Computed values

Formula, Symmetry, Theory, Spin Hall conductivity in r2SCAN [ħ/e S/cm], Spin Hall conductivity in r2SCAN with the spin along its own flow [ħ/e S/cm]
Ta₂Se, No. 129, "r2SCAN, intrinsic part, bands filled at 300 K", -381, 416